triclinic WO3 [P-1] by r²SCAN => depth of the self-trapped hole's level 1.05 eV, hole self-trapping energy 0.35 eV